{"formula": "rhombohedral I₃O₉Sc", "sg": "R3̄", "case": "holes", "xc": "r²SCAN + SOC", "remark": "The holes are so heavy that they may hop rather than move in bands, which the calculation assumes", "peak thermoelectric power factor per relaxation time at 300 K [×10¹⁰ W/(m K² s)]": 9.6, "peak thermoelectric power factor per relaxation time at 600 K [×10¹⁰ W/(m K² s)]": 14, "peak thermoelectric power factor per relaxation time at 900 K [×10¹⁰ W/(m K² s)]": 14}